compound, space group, method, result
tetragonal Mn₄Pd₁₅Au, P4/mmm, r2SCAN, cell volume (20 atoms) 300.0 Å³
cubic MgScAgNi, F4̄3m, HISS, cell volume 272.6 Å³; number of atoms in the cell 16
monoclinic RuRh, C2/m, PET-OMat-S (machine-learned potential), cell volume 111.3 Å³; number of formula units Z 4; volume per atom 13.91 Å³
tetragonal SnGeO₄, P4̄2₁m, PET-OMAD-S (machine-learned potential), cell volume 129.1 Å³; number of formula units Z 2
Ti2NI, P-6m2, PBEsol, cell volume (Z = 1) 59.48 Å³; volume per atom 14.87 Å³
triclinic Sc₂MoO₅, P1̄, r2SCAN, cell volume (Z = 2) 185.8 Å³
rhombohedral BaSrRh₃Au, R3m, r2SCAN, cell volume (hexagonal axes) 367.7 Å³; number of formula units Z 3
Co3Al, Fm-3m, revTPSS, cell volume 176.5 Å³; number of atoms in the cell 16